## Fm-3m CeO2(110) on Fm-3m Mg2Sn(110)
r2SCAN+rVV10 with HSE06 band edges results
valence band offset E_v(film) − E_v(substrate): -2.90 eV
conduction band offset E_c(film) − E_c(substrate): 0.54 eV

## LaNdCu₂O₄ [P3̄m1, #164]
r2SCAN meta-GGA results
average electron effective mass: 0.88 m0

## Al₃GaGe₄Se₄ [R3̄m, #166]
rVV10 results
remark: doubtful: the gap is so narrow that the bands may be inverted
average electron effective mass: 0.05 m0

## HfTi₂Pd₄Sb₄(101) surface [I4̄2m, #121], outermost layer a half-occupied layer of Sb, subsurface Pd, from the bulk band edges
r2SCAN meta-GGA results
surface EA: 3.91 eV

## Co₃SiAl₂ [P4/mmm, #123]
SCAN results
remark: doubtful: it includes the strain energy of another functional's geometry
ΔH_f: -0.65 eV/atom

## CdBeO2 [P-421m]
r2SCAN meta-GGA results
mass density: 6.28 g/cc
decomposition energy (negative if stable): 44 meV atom⁻¹
cohesive energy E_c: 4.71 eV/atom
density of states at the Fermi level: 0.01 per eV per atom

## Cs₃TlMn₂Cl₈ [P3̄m1, #164]
r2SCAN+U+rVV10 results
magnetic moment: 0.00 μB/atom

## RbTlSnCl₄ [I4mm, #107]
r2SCAN+rVV10 shifted to the HSE06 gap results
ordinary refractive index at 589 nm: 2.54
refractive index n_c at 589 nm: 2.07